DFT results

ordered Mg$_{0.5}$Hg$_{0.5}$SnP$_2$ [I-4], Cu$_{\mathrm{i}}$ by a hydrogen-like model (on r2SCAN+rVV10's band mass) (remark: a hydrogen-like estimate) -> defect's donor level by DD-RSH-CAM, below the conduction-band bottom 0.01 eV, defect's deepest level by DD-RSH-CAM, from the nearer band edge 0.01 eV